TmNiPb (space group Pnma) was studied in PBE, where its volume of the unit cell equals 249.4 Å³, its number of atoms in the cell equals 12 and its volume per atom equals 20.78 Å³. Within PET-OMAD-S (machine-learned potential), TiRh2CuAl8 (space group Cmmm) is found to have a volume of the unit cell of 412.3 Å³ and a number of atoms in the cell of 24. Within r2SCAN, Hf2SnSiO8 (space group P2/m) is found to have a cell volume V of 134.3 Å³ and a number of atoms in the cell of 12. orthorhombic ZnB₄Pb (space group Pmmm) was studied in PBEsol, where its unit cell volume (6 atoms) equals 67.82 Å³. monoclinic Ga₂Al₃B₃N₈ (space group Pm) was studied in PBEsol, where its unit cell volume equals 141.4 Å³ and its number of formula units Z equals 1. Within PBEsol, Nb6Mo5Pt (space group Immm) is found to have a unit cell volume (Z = 2) of 390.7 Å³. Within r2SCAN, Zn4P6ON12 (space group I-43m) is found to have a cell volume V (46 atoms) of 516.6 Å³ and a volume per atom of 11.23 Å³. Within r2SCAN, tetragonal In₂GaPSb₂ (space group P-4m2) is found to have a unit cell volume of 357.3 Å³ and a number of formula units Z of 2. tetragonal SrPt₂As₂ (space group P4/nmm) was studied in PBE, where its volume of the unit cell (Z = 2) equals 205.4 Å³ and its volume per atom equals 20.54 Å³. Within LDA, A15 V₃Au is found to have a unit-cell volume of 109.1 Å³, a number of formula units Z of 2 and a volume per atom of 13.63 Å³. Within r2SCAN+rVV10, PrBi2AuO4 (space group P4/mmm) is found to have a volume of the unit cell (Z = 1) of 139.3 Å³. Within PET-MAD-S 1.6 (machine-learned potential), trigonal In₃Al₃N₅Sb (space group P3m1) is found to have a unit-cell volume (12 atoms) of 184.5 Å³. Within PET-OMAD-S (machine-learned potential), cubic Ba₂RhTaO₆ (space group Fm-3m) is found to have a conventional cell volume (Z = 4) of 521.9 Å³ and a volume per atom of 13.05 Å³. orthorhombic SrN₆ (space group Fddd) was studied in LDA, where its cell volume (Z = 8) equals 776.3 Å³. Pb16PdZr3Ti12O48 (space group I4mm) was studied in r2SCANh, where its unit cell volume (160 atoms) equals 2099 Å³. rhombohedral TiSnPtS₆ (space group R3) was studied in vdW-DF-C09, where its cell volume V (hexagonal axes) equals 542.9 Å³ and its number of atoms in the cell equals 27. CsCl-type TmAu (space group Pm-3m) was studied in PBEsol, where its cell volume V equals 42.68 Å³ and its number of formula units Z equals 1. monoclinic HfTi₄N (space group C2/c) was studied in r2SCAN, where its cell volume V (Z = 4) equals 379.4 Å³. Within r2SCAN+rVV10, rhombohedral KBiTe₂ (space group R-3m) is found to have a volume of the conventional unit cell (hexagonal axes, 12 atoms) of 436.3 Å³. monoclinic Eu₄MgC₃P₂ (space group C2) was studied in r2SCAN, where its unit cell volume (Z = 2) equals 407.6 Å³. Within PBEsol, monoclinic YSc₃InN₅ (space group Cm) is found to have a unit cell volume of 242.1 Å³ and a number of formula units Z of 2. Within SevenNet-l3i5 (machine-learned potential), hexagonal Zr₃O (space group P6₃22) is found to have a volume of the unit cell of 145.6 Å³ and a number of formula units Z of 2. Within r2SCAN+rVV10, orthorhombic NaCdO(OH) (space group Cmcm) is found to have a cell volume (20 atoms) of 223.0 Å³ and a volume per atom of 11.15 Å³. Fe5Co2Pd (space group R3m) was studied in r2SCAN, where its volume of the conventional unit cell (hexagonal axes, Z = 3) equals 290.6 Å³. orthorhombic CoNiB (space group Ima2) was studied in BLYP (remark: doubtful), where its volume of the unit cell equals 109.5 Å³ and its number of atoms in the cell equals 12. Within r2SCAN, orthorhombic ZrVCo (space group Amm2) is found to have a unit-cell volume (Z = 8) of 359.5 Å³. orthorhombic Pd₆Cu₅Ag (space group Cmmm) was studied in r2SCAN, where its unit cell volume equals 330.0 Å³ and its number of atoms in the cell equals 24. orthorhombic Ga₂AlN₂P (space group Imm2) was studied in LDA, where its cell volume (12 atoms) equals 163.5 Å³. trigonal CaAu₂ZnGa₂ (space group P-3m1) was studied in r2SCAN, where its volume of the conventional unit cell (6 atoms) equals 116.6 Å³. Within r2SCAN, tetragonal AgCu₅ (space group P4/mmm) is found to have a conventional cell volume of 74.70 Å³ and a number of formula units Z of 1. Within r2SCANh, β-cristobalite SiO2 (space group I-42d) is found to have a unit cell volume (Z = 4) of 180.7 Å³. orthorhombic TaZrMo₂P₄ (space group Amm2) was studied in PET-OMat-S (machine-learned potential), where its cell volume V (Z = 2) equals 252.6 Å³ and its volume per atom equals 15.79 Å³.